Computed values

| formula | symmetry | system | theory | remark | result |
|---|---|---|---|---|---|
| χ-Co3W | - | dilute Si impurity | r2SCAN | it replaces Co; with a chemical potential of 0.0 eV for the replaced atom | ΔH_sol (elemental solute reference) -0.72 eV |
| Ti3Se4 | C2/m | dilute Fe solute | r2SCAN | it replaces Ti; with a chemical potential of -1.29 eV for the replaced atom | ΔH_sol (elemental solute reference) 0.54 eV |
| δ-Sb2Te | - | dilute Ru impurity | r2SCAN+rVV10 | it replaces Sb; with a chemical potential of 0.0 eV for the replaced atom | ΔH_sol (elemental solute reference) 0.14 eV |
| rhombohedral Sb4Te3 | #166 | dilute Si impurity | r2SCAN+rVV10 | it replaces Sb; with a chemical potential of 0.0 eV for the replaced atom | ΔH_sol (elemental solute reference) 0.54 eV |
| SnGe3 | P-4m2 | dilute Ga solute | r2SCAN | it replaces Ge; with a chemical potential of 0.0 eV for the replaced atom | ΔH_sol (elemental solute reference) -0.15 eV |
| cubic mercury telluride | #216 | dilute Cu impurity | r2SCAN+rVV10 | it replaces Hg; with a chemical potential of -0.32 eV for the replaced atom | ΔH_sol (elemental solute reference) 0.06 eV |
| vanadium aluminum carbide MAX phase | #194 | dilute Se impurity | r2SCAN | it replaces Al; with a chemical potential of -0.67 eV for the replaced atom | ΔH_sol (elemental solute reference) 0.44 eV |
| rock-salt TiN | Fm-3m | dilute Ru solute | r2SCAN | it replaces Ti; with a chemical potential of -2.86 eV for the replaced atom | ΔH_sol (elemental solute reference) 2.13 eV |
| orthorhombic Ni2BaSi | #59 | dilute Cr impurity | r2SCAN | it replaces Si; with a chemical potential of -1.82 eV for the replaced atom | ΔH_sol (elemental solute reference) 0.90 eV |
| cubic palladium | #225 | dilute Au impurity | r2SCAN | it replaces Pd | ΔH_sol (elemental solute reference) -0.15 eV; ΔH_soln (at solute saturation) 0.07 eV; change in volume on solute incorporation 2.4 Å³ per solute atom |
| TiSi | Cmcm | dilute Sc solute | r2SCAN | it replaces Ti; with a chemical potential of -1.52 eV for the replaced atom | ΔH_sol (elemental solute reference) -1.39 eV |
| L12 Ni3Fe | #221 | dilute Cu impurity | r2SCAN | it replaces Fe; with a chemical potential of -0.51 eV for the replaced atom | ΔH_sol (elemental solute reference) -0.01 eV |